amorphous In55Sn24Ga21 oxide; r2SCAN+rVV10 (remark: a learned potential made the glass); density: 6.508 g/cm³; Young's modulus: 114.739 GPa; mean coordination of the cations: 5.513; mean bond length: 2.091 Å; formation energy: -1.818 eV/atom
Be4Zn3CdS2Te6 in Fmm2; HSE06; density: 5.106 g/cm³; mean distance to the nearest neighbour: 2.445 Å; lattice constant a: 8.074 Å; lattice constant b: 8.138 Å; lattice constant c: 23.25 Å; mean distance from Cd to its 4 nearest neighbours: 2.752 Å
AgTaSb2S6 in Pbcn; r2SCAN+rVV10; density: 5.47 g/cm³; energy above competing phases: 5 meV/atom; cohesive energy: 4.12 eV/atom
Ba15YbO4F24 in Cm; PBE0; density: 4.91 g/cm³; energy above competing phases: 46 meV/atom
Mn2GeWO6 in P-1; r2SCAN+U; density: 6.87 g/cm³; energy above competing phases: 89 meV/atom
amorphous Ta60Nb23La17 oxide; r2SCAN+rVV10 (remark: a learned potential made the glass); density: 6.58 g/cm³
AlVSeS3 in Cm; r2SCAN+rVV10; density: 3.52 g/cm³; energy above competing phases: 64 meV/atom; cohesive energy: 4.42 eV/atom
Sr(ClO3)2 in Fdd2; r²SCAN; density: 3.11 g/cm³ [measured: density = 3.15 g/cm³ (orthorhombic, single crystal)]
Sc4ZrO (scandium zirconium oxide) in C2/c; r²SCAN; density: 3.99 g/cm³; energy above competing phases: 25 meV/atom; cohesive energy: 5.16 eV/atom; states at Fermi level: 0.92 per eV per atom
Ba4PtO6 in R-3c; r²SCAN; density: 7.25 g/cm³; energy above competing phases: -27 meV/atom; cohesive energy: 5.17 eV/atom
InSiTe3 in R-3; r2SCAN+D3(BJ); density: 5.582 g/cm³; mean distance to the nearest neighbour: 2.568 Å; lattice constant a: 7.073 Å; lattice constant c: 21.66 Å; mean distance from Si to its 4 nearest neighbours: 2.459 Å
TiGeO3 in R-3; r²SCAN; density: 3.86 g/cm³; energy above competing phases: 94 meV/atom; cohesive energy: 5.86 eV/atom
Hf2Ni3 in I4/mmm; r2SCAN+rVV10; density: 12.20 g/cm³; energy above competing phases: 78 meV/atom; cohesive energy: 6.05 eV/atom; states at Fermi level: 0.48 per eV per atom
Y4C2SSe in P-6m2; PBEsol; density: 5.327 g/cm³; mean distance to the nearest neighbour: 2.599 Å; lattice constant a: 3.694 Å; lattice constant c: 12.95 Å; mean distance from the Y site to its 3 nearest neighbours: 2.512 Å
ScSi2NbO8 in I-4m2; r²SCAN; density: 4.293 g/cm³; mean distance to the nearest neighbour: 1.697 Å; lattice constant a: 6.491 Å; lattice constant c: 5.913 Å; mean distance from the Sc site to its 8 nearest neighbours: 2.194 Å
melt-quenched amorphous In–Sb–Te–Se (10 at.% In, 25 at.% Sb, 49 at.% Te and 16 at.% Se); r2SCAN+rVV10 (remark: a learned potential made the glass); density: 5.718 g/cm³; Young's modulus: 22.189 GPa; mean coordination: 2.833; mean bond length: 2.827 Å; formation energy: -0.122 eV/atom